Crystal & Space group & Case & Functional & Remark & Result & lab value \\
\hline
C$_{7}$H$_{6}$N$_{2}$O$_{8}$ & C2 & - & r2SCAN+rVV10 & - & C$_{46}$ 0.9 GPa & - \\
Ru$_{3}$Al$_{5}$ & P2/m & - & GGA-PBEsol & - & θ$_{D}$ from the mean sound velocity 416.5 K & - \\
Zr$_{4}$Ir$_{2}$Co & R$\bar{3}$m & - & GGA-PBEsol & - & magnetic moment per atom 0.13 μB/atom & - \\
La6TeSe3S2 & C2/m & - & r2SCAN+rVV10 & - & tellurium 5p band centre (filled states only, Fermi level at zero) -4.00 eV; number of 4p electrons per selenium atom in filled states 4.5; selenium 4p band centre (filled states only, Fermi level at zero) -4.36 eV; number of 3p electrons per sulfur atom in filled states 4.5; sulfur 3p band centre (filled states only, Fermi level at zero) -4.71 eV & - \\
Sb$_{4}$S$_{3}$ & R$\bar{3}$m & - & LAK & - & mean density of states in a window of roughly ±0.4 eV centred on E$_{F}$ 0.092 states/eV per atom & - \\
MoPdCo$_{2}$Ge$_{2}$ & P4mm & - & AM05 & doubtful: it includes the strain energy of another functional's geometry & enthalpy of formation -0.21 eV atom⁻¹ & - \\
LiRhSe$_{2}$ & P$\bar{3}$m1 & - & r2SCAN shifted to the HSE06 gap & - & ordinary index n$_{o}$ at 589 nm (E ⊥ c) 4.73; real part of the refractive index for E ∥ c at 589 nm 3.18 & - \\
NiPt$_{5}$Al$_{2}$ & Pbam & - & r²SCAN & - & Ni 3d partial density of states at the Fermi level per eV per Ni atom 0.84; Pt 5d partial density of states at the Fermi level per eV per Pt atom 0.39; Al 3p partial density of states at the Fermi level per eV per Al atom 0.10 & - \\
CuAl & Pm$\bar{3}$m & - & r²SCAN & - & unscreened Drude plasma frequency ħω_p 7.34 eV; position of the lowest plasmon resonance 16.52 eV; quasi-static Q$_{LSPR}$ (−ε$_{1}$/ε$_{2}$) at 633 nm 0.63; solar absorptance α$_{s}$ (opaque) 24 %; VLT (10 nm film) 10 %; average interband ε₂ between 800 and 2500 nm 49 & - \\
Cs$_{2}$SnCl$_{6}$ (110) on top of Lu$_{2}$O$_{3}$ (110) & - & - & r2SCAN+rVV10 & - & ideal work of separation 0.33 J/m²; shortest interatomic distance across the interface 2.67 Å; dipole potential step across the interface 0.31 eV & - \\
FePd$_{2}$Rh & I$\bar{4}$m2 & P = 4 GPa & r2SCAN+rVV10 & - & magnetic moment per atom 1.18 μB/atom & - \\
KHoBeF$_{6}$ & P2$_{1}$/m & - & r²SCAN & - & C$_{44}$ 49.7 GPa; C$_{55}$ 34.1 GPa; C$_{66}$ 20.9 GPa; C$_{15}$ -4.0 GPa; C$_{25}$ 9.1 GPa; C$_{35}$ 11.5 GPa & - \\
Sr3WN4 & Pmn21 & Sr vacancy, site 2a at 0 0.14 0 & r2SCAN with HSE06 band edges & - & number of unpaired electrons in the -1 charge state 1; number of unpaired electrons in the -2 charge state 0.00 & - \\
chalcopyrite silver aluminum ditelluride(102) & - & - & r²SCAN & - & surface energy per unit area 0.37 J/m² & - \\
TlH$_{3}$Cl$_{6}$ & R3m & - & r2SCAN+rVV10 & - & nearest-neighbour H–Cl distance 1.29 Å; nearest-neighbour Tl–Cl distance 2.63 Å & - \\
diantimony pentoxide (Sb$_{2}$O$_{5}$) & C2/c & at the r²SCAN equilibrium geometry & RPA & - & atomization energy per atom 3.96 eV atom⁻¹ & cohesive energy 4.2 eV per atom \\
Hg$_{2}$CdZnS$_{4}$ & I$\bar{4}$2m & hole transport & r2SCAN + spin-orbit coupling & The undoped crystal's own electrons and holes change the coefficient by 10 μV/K or more up to 10¹⁸ per cm³ at 900 K, and the second set's often at heavier doping and lower temperature too. Those values hang on the gap, and on giving electrons and holes the same relaxation time. r2SCAN usually makes a gap too narrow. HSE06 gives these bands a gap of 1.38 eV & Seebeck coefficient at 600 K and a carrier concentration of 1e+18 cm⁻³ 662 uV/K; Seebeck coefficient at 600 K and a carrier concentration of 1e+19 cm⁻³ 467 uV/K; Seebeck coefficient at 600 K and a carrier concentration of 1e+20 cm⁻³ 276 uV/K; Seebeck coefficient at 600 K and a carrier concentration of 1e+21 cm⁻³ 117 uV/K & - \\
Ag2Zn & I4/mmm & -1.2% biaxial strain in the (100) plane & HSE & - & lowest ω$_{opt}$(Γ) (< 0 if imaginary) 90.06 cm^-1 & - \\
hexagonal lanthanum trihydroxide & - & - & r²SCAN & - & rate of change of the band gap with pressure 46.7 meV/GPa; computed change in band gap per unit volumetric strain -2.88 eV; computed slope of the minimum direct gap vs. ln(V/V$_{0}$) -2.88 eV; bulk modulus B 61.7 GPa & - \\
magnesium antimonate (MgSb$_{2}$O$_{6}$) & P4$_{2}$/mnm & (110) face, terminated by 3 O over Mg$_{2}$Sb$_{4}$O$_{6}$ & r²SCAN & - & computed band gap at the surface 1.07 eV & - \\
Zn8Ga16Ge7N32Te & I-42m & no spin & r2SCANh & - & computed electronic band gap 1.12 eV & - \\
Ca$_{2}$BiMnO$_{6}$ & Cmc2$_{1}$ & - & r2SCAN+U & - & V$_{zz}$ at the Ca nucleus 2.87 ×10²¹ V/m²; Ca quadrupolar asymmetry parameter η$_{Q}$ 0.79; unsigned quadrupole coupling constant (QCC) of Ca 2.83 MHz; highest Ca NQR frequency 0.566 MHz; V$_{zz}$ at the Bi nucleus -32.2 ×10²¹ V/m²; Bi quadrupolar asymmetry parameter η$_{Q}$ 0.24 & - \\
Ni$_{6}$RuPt & P4/mmm & - & r2SCAN + spin-orbit coupling & - & orbital moment of Pt for c-axis magnetisation 0.127 Bohr magnetons; orbital moment of Pt for a-axis magnetisation 0.127 Bohr magnetons & - \\
Mg$_{4}$MnTe$_{5}$ & I$\bar{4}$ & - & r2SCAN+rVV10 and HSE06 & - & largest squared electromechanical coupling factor for thickness-shear vibration 1.4 %; thin-film piezo coefficient e31f (max.) 0.14 C/m²; largest energy harvesting figure of merit e$_{31}$,f²/ε 0.3 GPa & - \\